Simulation summary

| crystal | space group | case | functional | longitudinal modulus, as AMSET was given it [GPa] |
|---|---|---|---|---|
| cubic Ba4Zn4Sn18Ge | I-43m, no. 217 | temperature: 600, bands: hse06, carriers: holes, doping: 19 | strained cells' stresses (r²SCAN) | 75 |
| orthorhombic Na3Cd2Cl7 | Cmc21, no. 36 | - | strained cells' stresses (r²SCAN) | 43 |
| cubic thallium arsenic selenide (Tl3AsSe3) | P213, no. 198 | temperature: 600, bands: hse06, carriers: holes, doping: 19 | strained cells' stresses (r²SCAN+rVV10) | 37 |